Computed values

Boltzmann equation in r2SCAN gives Y2ThSi12O4 (#166) (temperature: 300) a BTE-calculated mean phonon thermal conductivity κph at room temperature using the r²SCAN functional of 18.53 W/m·K, a minimum over directions of the r2SCAN lattice thermal conductivity (LTC) at room temperature of 7.45 W/m·K, a maximum-to-minimum directional phonon thermal conductivity ratio at room temperature from the r²SCAN functional of 3.2, a mean fractional phonon linewidth ⟨Γ/ω⟩ at room temperature from r²SCAN of 0.9 % and a proportion of κL due to wave-like phonon tunnelling at room temperature (Boltzmann equation, r2SCAN) of 2.05 %.
r2SCAN gives MnSn2 (#140) a λ at the reflectance dip of 450 nm and a dip reflectance of 61 %.